First-principles data

CdPbP2 in P-4m2, #115
functional: r2SCAN
conventional cell volume: 108.3 Å³
number of atoms in the cell: 4

KAu2P2 in I4/mmm
functional: rVV10
cell volume: 209.3 Å³
number of formula units Z: 2

RuPtAgAl in F-43m, #216
functional: SevenNet-l3i5 (machine-learned potential)
cell volume (Z = 4): 239.3 Å³
volume per atom: 14.95 Å³

CuGa3P2Se2 in Fmm2, #42
functional: r2SCAN+rVV10
conventional cell volume: 666.9 Å³
number of formula units Z: 4